First-principles data

According to DD-RSH-CAM with spin-orbit coupling, NaH2S(SeH) [Pmc21] has a calculated lowest direct band-to-band transition energy minus band gap in DD-RSH-CAM of 0.00 eV.